Computed values

## TlSi18As6 in No. 162
r2SCAN results
volume of the conventional unit cell (25 atoms): 587.5 Å³

## Ti3Ru in No. 123
revTPSS results
volume of the unit cell: 61.64 Å³
number of atoms in the cell: 4

## hcp scandium
BLYP results
volume of the unit cell (2 atoms): 49.93 Å³

## Th4N4ClF3 in Cm
r2SCAN results
unit cell volume (Z = 2): 440.1 Å³

## ScAlN2 in No. 141
HSE06 results
volume of the conventional unit cell (16 atoms): 159.0 Å³
volume per atom: 9.936 Å³

## SnZn3S4 in P-43m
r2SCAN results
unit cell volume: 181.9 Å³
number of formula units Z: 1
volume per atom: 22.74 Å³

## Mg2PBr in No. 160
SevenNet-l3i5+D3(BJ) (machine-learned potential) results
cell volume V (hexagonal axes): 311.7 Å³
number of formula units Z: 3

## Li2Tl2US4 in C2/m
r2SCAN results
unit cell volume (18 atoms): 424.3 Å³

## Cs2TiPCl in No. 187
LDA results
unit-cell volume (Z = 1): 170.5 Å³

## double perovskite Ba2ScNbO6
r2SCAN+rVV10 results
unit-cell volume: 554.0 Å³
number of formula units Z: 4

## Al3GaSb4 in No. 215
PET-OMat-S (machine-learned potential) results
conventional cell volume: 241.6 Å³
number of atoms in the cell: 8

## Zn2VO4 in P4122
r2SCAN+rVV10 results
volume of the conventional unit cell (Z = 4): 292.9 Å³

## ZrReSi in P-62m
PBE results
cell volume V: 145.6 Å³
number of atoms in the cell: 9

## V2CrW in No. 44
SevenNet-l3i5 (machine-learned potential) results
unit-cell volume: 108.6 Å³
number of formula units Z: 2

## LiCrHB2O6 in C2/c
r2SCAN+U results
unit-cell volume (44 atoms): 323.0 Å³
volume per atom: 7.340 Å³

## Ag7Mg3Co7Pt3Au6O26 in No. 146
r2SCAN+U results
unit cell volume (hexagonal axes): 1830 Å³
number of atoms in the cell: 156